First-principles data

Q: What does r²SCAN+D4 give for CNCl3 (space group P212121, orthorhombic)?
A: The density is 1.88 g/cm³ and the energy above competing phases is 262 meV/atom.

Q: What does GGA-PBEsol give for ordered ZnSe0.75S0.25 (space group P-43m, cubic)?
A: The bulk modulus is 68 GPa.

Q: What does r²SCAN give for CaZnTl (space group P-6m2)?
A: The formation energy is -0.4 eV/atom.

Q: What does DFT-LDA give for LiMgPtSn (space group F-43m)?
A: The density of states within about 0.2 eV of the Fermi level is 0.264 states/eV per atom and the mean Fermi velocity is 9.880 10⁵ m/s.

Q: What does r²SCAN give for CsTlF3 (space group R-3)?
A: The volume is 22 Å³/atom.

Q: What does r²SCAN give for Cs2AgCuCl5 (space group P4/mmm, tetragonal)?
A: The density is 3.81 g/cm³, the cohesive energy is 3.06 eV/atom and the states at Fermi level is 0.031 per eV per atom.

Task: estimate the r²SCAN+rVV10 result for NaCuGe2O6 (space group Cm, monoclinic).
Answer: volume 12 Å³/atom

Q: What does DFT-LDA give for PbTiO4 (space group Cmmm, orthorhombic) (biaxial ε_∥ = +1.2%, (001) plane)?
A: The hole mass (harmonic mean over directions) is 1.771 m_e, the energy relative to the unstrained cell is 2.813 meV/atom and the mean in-plane stress, positive in tension is 3.462 GPa.

Q: What does r²SCAN+rVV10 give for Rb2K7Cl11 (space group P-1)?
A: The formation energy is -2.1 eV/atom.

Q: What does GGA-PBE give for Mn substituting for Co in CoNiSi4 (space group R-3m) (1 in 4) (remark: doubtful: it includes the strain energy of another functional's geometry)?
A: The substitution energy is 1.1 eV.

Q: What does GGA-PBE give for hexagonal FeInO3?
A: The density is 6.02 g/cm³, the energy above competing phases is 15 meV/atom and the cohesive energy is 4.72 eV/atom.

Q: What does r²SCAN+D3(BJ) give for Ga3BP4 (space group P-43m, cubic)?
A: The hole mass (harmonic mean over directions) is 0.306 m_e and the energy of mixing from BP and GaP in the F-43m structure is 145.7 meV/atom.